NaNi2O6Pr (#155) was studied in r2SCAN, where its E_form equals -1.6 eV per atom.

Within PBEsol, SrZn5 (P6/mmm) is found to have a resistivity ρ at 300 K of 14 uOhm cm.

Within GW (G0W0@PBEsol), NaCl-type BaS is found to have a calculated band gap of 3.4 eV. As measured, it has a band gap of 3.8 eV (rock salt).

C54 Si2Ti (#70) (+1.5% uniaxial strain along [010], other dimensions held) was studied in LDA, where its density of electronic states g(E) within roughly 0.2 eV on either side of the Fermi level equals 0.357 states/eV per atom, its E(ε) − E(0) equals 3.035 meV/atom and its uniaxial stress (tension positive) equals 4.755 GPa.